Calculated properties

## rhombohedral copper indium aluminum oxide Cu₂InAlO₄ [R3̄m]
DFT-PBEsol results
remark: doubtful
average electronic part of the relative permittivity: 5.556
directionally averaged lattice thermal conductivity κL at 300 K: 12.98 W/(m K)
lattice thermal conductivity perpendicular to the c axis at 300 K: 11.97 W/(m K)
lattice thermal conductivity κL along c at 300 K: 15.00 W/(m K)
κl,avg (300 K, no isotope scattering): 13.14 W/(m K)
directionally averaged long-wavelength refractive index: 2.357

## hexagonal Os [P6₃/mmc], at 6 GPa
DFT-r2SCAN results
DOS near EF (about ±0.2 eV): 0.567 states/eV per atom
mean Fermi speed: 8.296 10⁵ m/s

## monoclinic thallium gold chloride TlAuCl₄ [C2/c]
DFT-HSE06 results
computed band gap Eg: 2.5 eV

## trigonal copper rhodium sulfide CuRhS₂ [P3m1]
DFT-r2SCAN results
bulk modulus: 121 GPa

## double perovskite WFeCa₂O₆
r2SCAN+U results
volumetric mass density: 5.85 g/cm3
decomposition energy ΔEd (compound minus competing phases): -17 meV per atom

## Mg4Ni2U2O11 [P4/mmm]
r2SCAN+U results
volumetric mass density: 6.08 g/cm3
decomposition energy ΔEd (compound minus competing phases): 62 meV per atom

## orthorhombic SnClF [Pnma]
r2SCAN+rVV10 results
volumetric mass density: 4.63 g/cm3
decomposition energy ΔEd (compound minus competing phases): 18 meV per atom
cohesive energy: 3.73 eV atom⁻¹

## orthorhombic tungsten molybdenum carbide WMoC₂ [Imm2]
DFT-r2SCAN results
volumetric mass density: 12.15 g/cm3
decomposition energy ΔEd (compound minus competing phases): 1 meV per atom
cohesive energy: 7.37 eV atom⁻¹
electronic density of states at the Fermi level N(EF): 0.17 per eV per atom

## tetragonal titanium cobalt boride Ti₂CoB₂ [P4/mbm]
DFT-r2SCAN results
net spin moment: 0.2 μB/atom

## Sr3MnN3 [P63/m], double counting: fixed, kelvin: 600
PBEsol+DMFT at 600 K with a fixed double counting, paramagnetic results
Eg (DMFT, paramagnetic): 0.0 eV
mass renormalisation factor within DMFT: 2.9
DMFT electronic specific heat coefficient per formula unit: 47.3 mJ/(mol K²)
largest persistent on-site moment along one axis in the paramagnetic DMFT solution: 1.7 μB
highest DMFT-calculated instantaneous local moment along the quantization axis: 2.28 μB

## orthorhombic Ce-Ni-Al compound CeNiAl₂ [Cmcm]
PBEsol, Reuss's bound at 300 K results
PBEsol Reuss bulk modulus KR at 300 K: 77 GPa

## trigonal scandium aluminum nitride ScAlN₂ [P3m1]
GW (G₀W₀@PBE) results
computed smallest direct gap: 4.545 eV